First-principles data

BaY2CuO5 (Pnma) / r2SCAN + SOC / E_MAE 0.10 meV per magnetic atom
C12H8MnN4S2 (C2/c) / r2SCAN + SOC / E_MAE 0.015 meV per magnetic atom
intermetallic Ni3Pd2Pt3 (Pmmm) / r2SCAN + SOC / E_MAE 0.47 meV per magnetic atom / anisotropy field 11 T / magnetic hardness parameter κ 3.53 / upper bound on (BH)_max 42 kJ/m³ / net spin magnetization 0.46 T
intermetallic VPt6Al (P4/mmm) / r2SCAN + SOC / E_MAE 1.2 meV per magnetic atom
Hf3NbFe8 (R3m) / r2SCAN + SOC / E_MAE 0.038 meV per magnetic atom / magnetic hardness parameter κ 0.60 / upper bound on (BH)_max 202 kJ/m³ / net spin magnetization 1.01 T
intermetallic Ti6WCo5 (Cmmm) / r2SCAN + SOC / E_MAE 0.048 meV per magnetic atom / anisotropy field 2.7 T / magnetic hardness parameter κ 2.48 / upper bound on (BH)_max 10 kJ/m³ / net spin magnetization 0.22 T
VTeS2 (P2/m) / r2SCAN + SOC / E_MAE 0.091 meV per magnetic atom / net spin magnetization 0.10 T